| formula | symmetry | system | theory | lattice thermal conductivity within one 100 nm grain (a) [W/(m K)] | lattice thermal conductivity within one 100 nm grain (b) [W/(m K)] | lattice thermal conductivity within one 100 nm grain (c) [W/(m K)] |
|---|---|---|---|---|---|---|
| UBa2Li2S5 | C2/m, #12 | at 600 K | DFT (r2SCAN) | 0.86 | 1.6 | 0.66 |